Computed values

We ran r2SCAN on rhombohedral CuInCr4S8 [#160] and found that its energy above hull is 111 meV/atom, its cohesive energy is 4.00 eV/atom, its states at Fermi level is 0.31 per eV per atom, its unenhanced Sommerfeld coefficient is 10.4 mJ/(mol K²) and its density is 4.12 g/cm³.
We ran PBEsol+DMFT on cubic Ni7Ge [#225] (biaxially strained by +2.4% in the (001) plane) and found that its electronic heat capacity coefficient γ is 83.20 mJ/(mol K²).
We ran r2SCAN on orthorhombic RhPtB [#43] and found that its energy above hull is 31 meV/atom, its cohesive energy is 6.11 eV/atom, its states at Fermi level is 0.47 per eV per atom, its unenhanced Sommerfeld coefficient is 3.30 mJ/(mol K²), its density is 13.97 g/cm³ and its formation energy with spin-orbit coupling is -0.327 eV/atom.
We ran r2SCAN on orthorhombic La3YIn [#63] and found that its energy above hull is 60 meV/atom, its cohesive energy is 3.92 eV/atom, its states at Fermi level is 1.37 per eV per atom, its unenhanced Sommerfeld coefficient is 16.20 mJ/(mol K²) and its density is 6.34 g/cm³.
When cubic TiRhIrAl [#216] is calculated with r2SCAN, the energy above hull is 22 meV/atom, the cohesive energy is 6.27 eV/atom, the states at Fermi level is 0.50 per eV per atom, the unenhanced Sommerfeld coefficient is 4.72 mJ/(mol K²), the density is 10.83 g/cm³ and the formation energy with spin-orbit coupling is -1.045 eV/atom.
When tetragonal Mg2Ru5GaSi2 [#127] is calculated with r2SCAN, the energy above hull is 53 meV/atom, the cohesive energy is 5.07 eV/atom, the states at Fermi level is 0.58 per eV per atom, the unenhanced Sommerfeld coefficient is 13.7 mJ/(mol K²) and the density is 7.78 g/cm³.
When cubic UPuFeRu [#216] is calculated with r2SCAN, the cohesive energy is 5.07 eV/atom, the states at Fermi level is 0.88 per eV per atom, the unenhanced Sommerfeld coefficient is 8.32 mJ/(mol K²), the density is 15.86 g/cm³ and the formation energy with spin-orbit coupling is -0.194 eV/atom.
We ran r²SCAN+U on orthorhombic CaMnO2 [#59] and found that its isochoric heat capacity (50 K) is 10.4 J/(mol K), its isochoric heat capacity (100 K) is 36.8 J/(mol K), its isochoric heat capacity (200 K) is 70.8 J/(mol K), its isochoric heat capacity (298 K) is 84.4 J/(mol K), its isochoric heat capacity (600 K) is 95.6 J/(mol K) and its isochoric heat capacity (1000 K) is 98.4 J/(mol K).
We ran r2SCAN on tetragonal Ta4FeRu3 [#139] and found that its energy above hull is 44 meV/atom, its cohesive energy is 7.23 eV/atom, its states at Fermi level is 0.66 per eV per atom, its unenhanced Sommerfeld coefficient is 12.48 mJ/(mol K²), its density is 14.55 g/cm³ and its formation energy with spin-orbit coupling is -0.318 eV/atom.
We ran PBEsol+DMFT on hexagonal BaTiBi3 [#194] and found that its electronic heat capacity coefficient γ is 8.545 mJ/(mol K²).
When Cu5Zn8 in which Pt and In respectively replace 4 of 10 Cu and 5 of 16 Zn atoms is calculated with r2SCAN (remark: it fails the test of stability), the volume change on forming from the elements is -7.39 %, the heat of formation is -0.265 eV/atom and the energy above competing phases is 0.061 eV/atom.
We ran r²SCAN, harmonic, at constant volume on triclinic Cr6O11 [#2] (element: O) and found that its harmonic heat capacity at 298 K by r2SCAN is 304 J/(mol K).
We ran r2SCAN on tetragonal Cu5Ag [#123] and found that its energy above hull is 61 meV/atom, its cohesive energy is 3.66 eV/atom, its states at Fermi level is 0.29 per eV per atom, its unenhanced Sommerfeld coefficient is 4.08 mJ/(mol K²) and its density is 9.46 g/cm³.
When orthorhombic copper zinc silicon sulfide (Cu2ZnSiS4) [#31] is calculated with first-order quasi-harmonic phonons in HSE06 (with r²SCAN's k-mesh correction), the mean linear thermal expansion at 300 K by HSE06 is 10.9 10⁻⁶/K, the mean linear thermal expansion from 300 to 1000 K by HSE06 is 12.0 10⁻⁶/K, the mean Grüneisen parameter at 300 K by HSE06 is 1.26, the thermal pressure coefficient at 300 K by HSE06 is 2.49 MPa/K, the Reuss bulk modulus at 300 K by HSE06 is 73.8 GPa and the heat capacity at constant pressure at 300 K by HSE06 is 177.6 J/(mol K).
When trigonal Ag5MgSbO6 [#163] is calculated with r2SCAN, the isochoric heat capacity (50 K) is 77 J/(mol K), the isochoric heat capacity (100 K) is 142 J/(mol K), the isochoric heat capacity (200 K) is 228 J/(mol K), the isochoric heat capacity (298 K) is 269 J/(mol K), the isochoric heat capacity (600 K) is 308 J/(mol K) and the isochoric heat capacity (1000 K) is 318 J/(mol K).
When rhombohedral Li4Y3BiSe8 [#166] is calculated with r2SCAN, the isochoric heat capacity (50 K) is 142 J/(mol K), the isochoric heat capacity (100 K) is 286 J/(mol K), the isochoric heat capacity (200 K) is 365 J/(mol K), the isochoric heat capacity (298 K) is 382 J/(mol K), the isochoric heat capacity (600 K) is 395 J/(mol K) and the isochoric heat capacity (1000 K) is 398 J/(mol K).
We ran PBEsol+DMFT on CoIrSb2O8 [P-1] (+0.75% biaxial strain in the (010) plane) and found that its electronic heat capacity coefficient γ is 20.11 mJ/(mol K²).
When monoclinic ZrWTiN2 [#9] is calculated with PBEsol+DMFT, the electronic heat capacity coefficient γ is 2.725 mJ/(mol K²).
When cubic Ba4In10Sn13 [#217] (element: Ba) is calculated with PBEsol, harmonic, at constant volume, the harmonic heat capacity at 298 K by PBEsol is 659 J/(mol K).
We ran r2SCAN on rhombohedral Al3O3(PO4) [#160] and found that its isochoric heat capacity (50 K) is 12 J/(mol K), its isochoric heat capacity (100 K) is 47 J/(mol K), its isochoric heat capacity (200 K) is 120 J/(mol K), its isochoric heat capacity (298 K) is 169 J/(mol K), its isochoric heat capacity (600 K) is 235 J/(mol K) and its isochoric heat capacity (1000 K) is 258 J/(mol K).
We ran r²SCAN+rVV10 on Y6Pt2Te3Se [C2/m] and found that its energy above hull is 29 meV/atom, its cohesive energy is 5.62 eV/atom, its states at Fermi level is 0.50 per eV per atom, its unenhanced Sommerfeld coefficient is 14.0 mJ/(mol K²), its density is 7.12 g/cm³ and its formation energy with spin-orbit coupling is -1.576 eV/atom.
We ran PBEsol+DMFT on monoclinic FeTe3 [#11] and found that its electronic heat capacity coefficient γ is 11.836 mJ/(mol K²).
We ran r2SCAN on tetragonal Ba2Au3Zn4Sn [#115] and found that its energy above hull is 44 meV/atom, its cohesive energy is 2.86 eV/atom, its states at Fermi level is 0.52 per eV per atom, its unenhanced Sommerfeld coefficient is 12.2 mJ/(mol K²), its density is 8.91 g/cm³ and its formation energy with spin-orbit coupling is -0.515 eV/atom.
We ran r2SCAN on Ta6W [R-3] and found that its energy above hull is 20 meV/atom, its cohesive energy is 7.98 eV/atom, its states at Fermi level is 1.04 per eV per atom, its unenhanced Sommerfeld coefficient is 17.08 mJ/(mol K²), its density is 17.03 g/cm³ and its formation energy with spin-orbit coupling is -0.020 eV/atom.